Calculated properties

r²SCAN run on Tm4S3 (R-3m), (01-18) surface plane (remark: on (01−18), with the saddle 0.28 eV below the gas) finished: r2SCAN NH3(g) dissociative chemisorption barrier = 0.00 eV